{"formula": "Ni2F5", "sg": "No. 15", "xc": "DFT (PBE)", "magnetic moment per formula unit [μB]": 0.00}
{"formula": "VW3S3Se5", "sg": "No. 156", "xc": "v2-sregTM", "remark": "another spin order may be lower", "magnetic moment [μB per formula unit]": 0.83}
{"formula": "CrRh4", "sg": "I4/m", "xc": "DFT (PBEsol)", "magnetic moment [μB/formula unit]": 1.29}
{"formula": "CaPtAl", "sg": "No. 62", "xc": "r2SCAN meta-GGA", "total magnetic moment [μB per formula unit]": 0.00}
{"formula": "Li4FeSbO6", "sg": "C2", "xc": "r²SCAN+U", "magnetic moment per formula unit [μB]": 0.00}
{"formula": "LiTi2Ir4", "sg": "P4/mmm", "xc": "r2SCAN meta-GGA", "total spin moment per formula unit [μB]": 0.00}
{"formula": "rock-salt YBi", "sg": "Fm-3m", "xc": "r²SCAN+rVV10", "total spin moment [μB/formula unit]": 0.00}
{"formula": "SrMo5O8", "sg": "No. 14", "xc": "r2SCAN meta-GGA", "magnetic moment per formula unit [μB]": 0.00}
{"formula": "CsAgRuBr6", "sg": "No. 149", "xc": "TASK", "remark": "another spin order may be lower", "magnetic moment per formula unit [μB]": 2.00}
{"formula": "Mn2PdNiSb2", "sg": "No. 160", "xc": "r2SCAN meta-GGA", "remark": "another spin order may be lower", "magnetic moment [μB/formula unit]": 8.22}
{"formula": "Ta2WCo", "sg": "No. 225", "xc": "DFT (PBE)", "remark": "another spin order may be lower", "total spin moment [μB per formula unit]": 1.05}
{"formula": "NdZnPO", "sg": "No. 129", "xc": "r2SCAN meta-GGA", "remark": "4f moments left out", "net moment per formula unit [μB]": 0.00}